r2SCAN with HSE06 band edges gives a C atom occupying a N lattice site in Hf₃O₃N₂ (#8) (2a (0.62, 0, 0.69), allowed μi giving the lowest defect ΔHf) (remark: further charges may be stable) a defect formation energy ΔHD,q (q = +1, EF = EV) of 2.21 eV, a defect formation energy ΔHD,q (q = 0, EF = EV) of 3.12 eV and a defect formation energy ΔHD,q (q = -1, EF = EV) of 4.45 eV.
r²SCAN gives AgGa (#59) an electronic DOS at the Fermi energy of 0.25 per eV per atom.
r2SCAN+U+rVV10 predicts that FrFeBr₄ (#14) has a Fe 3d orbital occupancy per atom of 5.9, a VBM-referenced center of mass of the occupied Fe 3d partial DOS of -5.31 eV, a Br 4p orbital occupancy per atom of 5.5 and a VBM-referenced center of mass of the occupied Br 4p partial DOS of -1.29 eV.
r²SCAN gives ordered LiBr₀.₇₅Cl₀.₂₅ (#31) a me* of 0.45 m₀.